Calculated properties

1. ScNiSn2 (Cmcm): DFT-r2SCAN states at Fermi level with spin-orbit coupling 0.42 per eV per atom